Computed values

Task: estimate the r2SCAN+rVV10 result for AlTeBr (space group P2₁/c).
Answer: CBM effective mass 1.10 mₑ

Task: estimate the AM05 result for YHfNO₂ (space group I2₁2₁2₁).
Answer: CBM effective mass 0.55 mₑ